Compound, Symmetry, Method, Result
MoAs2Te2, P3m1, r2SCAN+rVV10, cell volume V 129.2 Å³; number of atoms in the cell 5
La₆Co₁₂PdZn₄, No. 229, PBE, unit-cell volume 795.3 Å³; number of formula units Z 2; volume per atom 17.29 Å³
CaPtO₃, No. 63, PBEsol, cell volume 225.7 Å³; number of atoms in the cell 20
HgP2, P43212, PET-MAD-S 1.6 (machine-learned potential), unit-cell volume 558.9 Å³; number of atoms in the cell 24
Y₄PdPt₂, No. 166, r2SCAN, "volume of the conventional unit cell (hexagonal axes, Z = 3) 497.5 Å³"
CoPd₂F₉, No. 5, r2SCAN+U, volume of the unit cell 300.2 Å³; number of atoms in the cell 24
Sn3SiGe4, P-43m, MACE-MPA-0 (machine-learned potential), conventional cell volume 214.5 Å³; number of atoms in the cell 8; volume per atom 26.82 Å³
ordered As₂S₁.₅Te₁.₅, No. 160, LDA, "conventional cell volume (hexagonal axes, 30 atoms) 694.4 Å³"
SrMg₅As₄, No. 164, PET-OMAD-S (machine-learned potential), unit cell volume 227.4 Å³; number of atoms in the cell 10; volume per atom 22.74 Å³
HfTaCu, No. 123, BEEF-vdW, unit-cell volume (6 atoms) 106.4 Å³; volume per atom 17.73 Å³
Na₂Li₂CaBi₂, No. 166, optB88-vdW, conventional cell volume (hexagonal axes) 553.7 Å³; number of atoms in the cell 21
RbLiZrF₆, No. 149, PET-MAD-S 1.6 (machine-learned potential), conventional cell volume 153.9 Å³; number of atoms in the cell 9
ordered TiCl₁.₅Br₁.₅, No. 8, PBE+D3(BJ), unit cell volume 397.6 Å³; number of atoms in the cell 16; volume per atom 24.85 Å³
CaCo₂As₂, No. 139, r2SCAN, unit cell volume (Z = 2) 162.0 Å³
LiAgUF₈, No. 119, HISS, conventional cell volume (22 atoms) 335.5 Å³
Ti5Ir, Cmmm, r2SCAN, unit cell volume (12 atoms) 194.3 Å³